DFT results

## Y₄Rh (I4/m, #87)
r²SCAN results
unit cell volume: 281.0 Å³
number of formula units Z: 2

## Re₄CrSi₃ (I4/mcm, #140)
PBEsol results
unit cell volume: 417.0 Å³
number of formula units Z: 4

## Ti₃Co₇ (C2/m, #12)
MACE-MPA-0 (machine-learned potential) results
unit cell volume (20 atoms): 239.9 Å³

## MgIr2O6 (Cmmm)
PBEsol results
unit cell volume (Z = 4): 384.1 Å³
volume per atom: 10.67 Å³

## Na₂Ni₂PdSe₄ (C2/m, #12)
PBEsol results
unit cell volume: 368.9 Å³
number of atoms in the cell: 18

## yttrium gallium garnet (Y₃Ga₅O₁₂)
r2SCAN+rVV10 results
unit cell volume: 1838 Å³
number of atoms in the cell: 160
volume per atom: 11.49 Å³

## LaGa₃ (I4/mmm, #139)
r²SCAN results
unit cell volume (32 atoms): 694.7 Å³

## VPtPd₂Si₄ (Pm, #6)
PET-OMat-S (machine-learned potential) results
unit cell volume: 118.3 Å³
number of atoms in the cell: 8

## Nb4CoGe (P4/mcc)
PBEsol results
unit cell volume (Z = 2): 191.5 Å³

## Al2H6B3C3P5O20 (P21)
HSEsol results
unit cell volume (Z = 2): 857.2 Å³

## BaAg₃Sb₂ (C2/m, #12)
r2SCAN+rVV10 results
unit cell volume (Z = 4): 613.2 Å³
volume per atom: 25.55 Å³

## TaPtSi (F-43m, #216)
PBEsol results
unit cell volume (Z = 4): 210.8 Å³